[PET-OMat-S (machine-learned potential)] Sc2CoSiGe in C2/m, monoclinic, (010) slab, 3.9 Å film: surface energy = 1.69 J/m²
[r2SCAN meta-GGA] Pt2PdAl in Fmmm, (111) surface, ending in Pd over PtAl: surface energy = 1.69 J/m²
[r2SCAN+rVV10] La2OSe2 in Pnma, (100) surface, ending in Se over La: surface energy = 0.59 J/m²
[r2SCAN meta-GGA] Y4Ga2O9 in P2_1/c, monoclinic, (20-1) slab: surface energy = 1.20 J/m²
[r2SCAN+D4] WO2I2 in I4/m, tetragonal, (130) slab: surface energy = 0.07 J/m²
[r2SCAN meta-GGA] WAl3 in I4/mmm, (112) surface: surface energy = 0.96 J/m²
[r2SCAN meta-GGA] SrAu2 in Imma, (011) surface, ending in Au over SrAu: surface energy = 0.64 J/m²
[r2SCAN meta-GGA] YZnSn in P6_3/mmc, hexagonal, (10-12) slab: surface energy = 1.26 J/m²